DFT results

At the PET-OMAD-S (machine-learned potential) level, HfFeSi (Pnma) shows a lowest optical phonon at the zone centre (negative if imaginary) of 101.9 cm⁻¹, a mean linear thermal expansion coefficient at 300 K of 7.664 10⁻⁶/K, a mean Grüneisen parameter at 300 K of 1.578, a heat capacity at constant pressure at 300 K of 67.20 J/(mol K) and an entropy at 298.15 K of 81.72 J/(mol K). According to PET-OMAD-S (machine-learned potential), As$_{4}$BaCd$_{4}$Sr (C2/m, monoclinic) has a mean linear thermal expansion coefficient at 300 K of 15.61 10⁻⁶/K, a mean Grüneisen parameter at 300 K of 1.480, a heat capacity at constant pressure at 300 K of 247.5 J/(mol K) and an entropy at 298.15 K of 430.5 J/(mol K). According to r²SCAN, harmonic, at constant volume, MgPo (P6$_{3}$mc, hexagonal) has a harmonic heat capacity at 298 K by r2SCAN of 47.4 J/(mol K). According to PET-OMAD-S (machine-learned potential), Pd3Lu (Pm-3m) has a lowest optical phonon at the zone centre (negative if imaginary) of 119.4 cm⁻¹, a mean linear thermal expansion coefficient at 300 K of 8.594 10⁻⁶/K, a mean Grüneisen parameter at 300 K of 1.594, a heat capacity at constant pressure at 300 K of 98.32 J/(mol K) and an entropy at 298.15 K of 164.16 J/(mol K). According to a learned potential, harmonic, at constant volume, on a structure that the potential relaxed and DFT didn't, Cs2HgS2 (I4/mmm) has a harmonic heat capacity at 298 K by a learned potential of 119.5 J/(mol K). At the PET-OMAD-S (machine-learned potential) level, As$_{2}$BGa (P$\bar{4}$m2, tetragonal) shows a lowest optical phonon at the zone centre (negative if imaginary) of 106.3 cm⁻¹, a mean linear thermal expansion coefficient at 300 K of 5.796 10⁻⁶/K, a thermal expansion coefficient across the c axis at 300 K of 4.711 10⁻⁶/K, a thermal expansion coefficient along the c axis at 300 K of 7.964 10⁻⁶/K, a mean Grüneisen parameter at 300 K of 0.816 and a heat capacity at constant pressure at 300 K of 84.76 J/(mol K). In the lab, BrKO3 (R3m) shows a heat capacity of 104.9 J/(mol K) (trigonal, 298 K). According to PBEsol, BrKO$_{3}$ (R3m, rhombohedral) has a lowest optical phonon at the zone centre (negative if imaginary) of 99.35 cm⁻¹, a mean linear thermal expansion coefficient at 300 K of 49.28 10⁻⁶/K, a thermal expansion coefficient across the c axis at 300 K of 70.81 10⁻⁶/K, a thermal expansion coefficient along the c axis at 300 K of 6.231 10⁻⁶/K, a mean Grüneisen parameter at 300 K of 1.378 and a heat capacity at constant pressure at 300 K of 107.75 J/(mol K). As measured, Pt (Fm-3m) has a linear thermal expansion coefficient of 9 10⁻⁶/K (face-centered cubic), a Grüneisen parameter of 2.54 (fcc, 298 K, from expansion, compressibility and heat capacity), a heat capacity of 25.8 J/(mol K) (fcc, 273 K) and a standard entropy of 9.95 cal/(mol K) (Ag type (fcc), 298 K). At the PBEsol level, Pt (Fm$\bar{3}$m, cubic) shows a mean linear thermal expansion coefficient at 300 K of 8.250 10⁻⁶/K, a mean Grüneisen parameter at 300 K of 2.570, a heat capacity at constant pressure at 300 K of 25.78 J/(mol K) and an entropy at 298.15 K of 40.67 J/(mol K). According to PET-OMAD-S (machine-learned potential), FeRe$_{3}$Ti$_{4}$ (Im$\bar{3}$m, cubic) has a mean linear thermal expansion coefficient at 300 K of 6.965 10⁻⁶/K, a mean Grüneisen parameter at 300 K of 1.649, a heat capacity at constant pressure at 300 K of 185.20 J/(mol K) and an entropy at 298.15 K of 230.40 J/(mol K). According to PBE, rocksalt ScSe has a mean linear thermal expansion coefficient at 300 K of 16.61 10⁻⁶/K, a mean Grüneisen parameter at 300 K of 2.102, a heat capacity at constant pressure at 300 K of 49.92 J/(mol K) and an entropy at 298.15 K of 72.84 J/(mol K). According to PBEsol, harmonic, BaS$_{4}$Sc$_{2}$ (Cmcm, orthorhombic) has a ratio of the lowest phonon gap's upper edge to its lower (1 if there is no gap) by PBEsol of 1, a zero-point energy by PBEsol of 36.8 meV per atom, a vibrational entropy at 298 K by PBEsol of 208.6 J/(mol K) and a harmonic heat capacity at 298 K by PBEsol of 160.3 J/(mol K). At the r²SCAN, quasi-harmonic to first order, at constant pressure, with the electrons' part, if any level, Ho2CrO6 (P21/m) shows a heat capacity at constant pressure at 300 K by r2SCAN of 169.2 J/(mol K). According to PET-OMAD, anharmonic (SCPH), at 300 K, on a structure that the potential relaxed and DFT didn't, BaGeNi$_{2}$ (P6$_{3}$/mmc, hexagonal) (temperature: 300) has a volume at 300 K by SCPH in a learned potential of 20.27 Å³ per atom and a vibrational entropy at 300 K by SCPH in a learned potential of 155.2 J/(mol K). At the a learned potential, quasi-harmonic to first order, at constant pressure, on a structure that the potential relaxed and DFT didn't level, GeMgRh$_{2}$ (Fm$\bar{3}$m, cubic) shows a heat capacity at constant pressure at 300 K by a learned potential of 93.6 J/(mol K). At the PET-OMat, harmonic, on a structure that the potential relaxed and DFT didn't level, PbCoTe2O6 (P21) shows a ratio of the lowest phonon gap's upper edge to its lower (1 if there is no gap) by a learned potential of 1.05, a zero-point energy by a learned potential of 51.5 meV per atom and a vibrational entropy at 298 K by a learned potential of 285 J/(mol K). When BF4Na (Cmcm) is measured, the standard entropy is 145.31 J/(mol K) (298 K). At the a learned potential, harmonic, on a structure that the potential relaxed and DFT didn't level, BF$_{4}$Na (Pmn2$_{1}$, orthorhombic) shows a ratio of the lowest phonon gap's upper edge to its lower (1 if there is no gap) by a learned potential of 1.09, a zero-point energy by a learned potential of 78.2 meV per atom and a vibrational entropy at 298 K by a learned potential of 145.2 J/(mol K).